r²SCAN+rVV10 shifted to the HSE06 gap run on AgAcS2 [P-42_1m] finished: refractive index in the long-wavelength limit = 2.41, high-frequency relative permittivity = 5.80, refractive index n (λ = 589 nm) = 2.56, optical birefringence (λ → ∞) = 0.115, optical anisotropy Δn (589 nm) = 0.138, absorption threshold for vertical transitions at α = 1 μm⁻¹ = 2.80 eV
r²SCAN+rVV10 shifted to the HSE06 gap run on K3NdPm2Te6 [C2/m] finished: refractive index in the long-wavelength limit = 2.51, high-frequency relative permittivity = 6.31, refractive index n (λ = 589 nm) = 2.86, optical birefringence (λ → ∞) = 0.185, optical anisotropy Δn (589 nm) = 0.349, absorption threshold for vertical transitions at α = 1 μm⁻¹ = 2.66 eV
r²SCAN+rVV10 shifted to the HSE06 gap run on CuGaP2Cl4 [Ccce] finished: refractive index in the long-wavelength limit = 2.00, high-frequency relative permittivity = 4.01, refractive index n (λ = 589 nm) = 2.07, optical birefringence (λ → ∞) = 0.105, optical anisotropy Δn (589 nm) = 0.127, constringence = 21
r²SCAN shifted to the HSE06 gap run on AcOBr [P4/nmm] finished: refractive index in the long-wavelength limit = 1.99, high-frequency relative permittivity = 3.97, refractive index n (λ = 589 nm) = 2.03, optical birefringence (λ → ∞) = 0.023, optical anisotropy Δn (589 nm) = 0.023, constringence = 40
r²SCAN+rVV10 shifted to the HSE06 gap run on YCsSeS [P-3m1] finished: refractive index in the long-wavelength limit = 2.22, high-frequency relative permittivity = 4.93, refractive index n (λ = 589 nm) = 2.34, optical birefringence (λ → ∞) = 0.049, optical anisotropy Δn (589 nm) = 0.066, constringence = 13
r²SCAN shifted to the HSE06 gap run on FeRb2Te3O12 [R-3m] finished: refractive index in the long-wavelength limit = 2.09, high-frequency relative permittivity = 4.36, refractive index n (λ = 589 nm) = 2.24, optical birefringence (λ → ∞) = 0.131, optical anisotropy Δn (589 nm) = 0.431, absorption threshold for vertical transitions at α = 1 μm⁻¹ = 1.51 eV
r²SCAN+rVV10 shifted to the HSE06 gap run on C2H4F2O6Pb2S2 [C2/c] finished: refractive index in the long-wavelength limit = 1.79, high-frequency relative permittivity = 3.22, refractive index n (λ = 589 nm) = 1.82, optical birefringence (λ → ∞) = 0.018, optical anisotropy Δn (589 nm) = 0.019, constringence = 43
r²SCAN shifted to the HSE06 gap run on Li2Ti2CoRhSn2 [P-4m2] finished: refractive index in the long-wavelength limit = 4.34, high-frequency relative permittivity = 18.8, refractive index n (λ = 589 nm) = 6.84, optical birefringence (λ → ∞) = 0.027, optical anisotropy Δn (589 nm) = 1.024, absorption threshold for vertical transitions at α = 1 μm⁻¹ = 1.72 eV
r²SCAN shifted to the HSE06 gap run on TiY2BaN4 [Cmcm] finished: refractive index in the long-wavelength limit = 2.58, high-frequency relative permittivity = 6.64, refractive index n (λ = 589 nm) = 2.80, optical birefringence (λ → ∞) = 0.083, optical anisotropy Δn (589 nm) = 0.093, absorption threshold for vertical transitions at α = 1 μm⁻¹ = 2.58 eV
r²SCAN+rVV10 shifted to the HSE06 gap run on C13H11BrO5 [P-1] finished: refractive index in the long-wavelength limit = 1.79, high-frequency relative permittivity = 3.19, refractive index n (λ = 589 nm) = 1.85, optical birefringence (λ → ∞) = 0.463, optical anisotropy Δn (589 nm) = 0.573, constringence = 13
r²SCAN+U shifted to the HSE06 gap run on MnGa4O8 [C2/m] finished: refractive index in the long-wavelength limit = 2.00, high-frequency relative permittivity = 4.01, refractive index n (λ = 589 nm) = 2.06, optical birefringence (λ → ∞) = 0.111, optical anisotropy Δn (589 nm) = 0.131, constringence = 21
r²SCAN+U shifted to the HSE06 gap run on Zr2AlFeCa3SiO12 [I-42d] finished: refractive index in the long-wavelength limit = 1.87, high-frequency relative permittivity = 3.50, refractive index n (λ = 589 nm) = 1.90, optical birefringence (λ → ∞) = 0.005, optical anisotropy Δn (589 nm) = 0.005, constringence = 39